Computed values

formula  symmetry  theory  result
Ni7AuIn4  P2/m  MACE-MPA-0 (machine-learned potential)  cell volume V (Z = 1) 174.1 Å³
V6Mo5In  Immm, No. 71  DFT-HSE06  cell volume V 347.9 Å³; number of atoms in the cell 24
WZ InAs  -  GFN1-xTB (tight binding)  cell volume V (4 atoms) 112.5 Å³; volume per atom 28.12 Å³
beta-GaN  -  DFT-r2SCAN  cell volume V (Z = 4) 91.48 Å³; volume per atom 11.44 Å³
Ga2NAs  P-4m2, No. 115  DFT-PBEsol  cell volume V 65.63 Å³; number of formula units Z 1
zircon-type YAsO4  I4_1/amd, No. 141  DFT-r2SCAN  cell volume V 315.8 Å³; number of atoms in the cell 24; volume per atom 13.16 Å³
C5H4N2O2  P2_1/m, No. 11  DFT (LDA)  cell volume V (Z = 2) 218.6 Å³
ThNi2  Fd-3m  SevenNet-0 (machine-learned potential)  cell volume V 391.1 Å³; number of atoms in the cell 24
CsTlHfF6  P312, No. 149  PET-MAD-S 1.6 (machine-learned potential)  cell volume V (Z = 1) 210.4 Å³
rutile MoO2  -  DFT-PBE  cell volume V (Z = 2) 69.53 Å³
Zr3C2Bi  P6_3/mmc, No. 194  r2SCAN+rVV10  cell volume V (12 atoms) 200.6 Å³
CuGaOS  P21/c  DFT-PBEsol  cell volume V (16 atoms) 266.4 Å³